Computed values

crystal & space group & functional & rigidity modulus [GPa] & elastic modulus (E) [GPa] \\
\hline
TiTa3Re2C & Fd-3m & r²SCAN & 143 & 367 \\